DFT results

Compound, Symmetry, Method, Colour CIELAB (L*), Colour CIELAB (a*), Colour CIELAB (b*), Colour CIELAB (C*)
Hf3ZnAl2, P4/mmm, DFT (r2SCAN), 75, 2, 1, 3
Co2HfIn, No. 123, DFT (r2SCAN), 76, 0.00, -1, 1
Pd8AlP2, C2/m, DFT (r2SCAN), 79, 0.00, 3, 3
NbNi2Se2Te, No. 11, r2SCAN+rVV10, 70, -1, 0.00, 1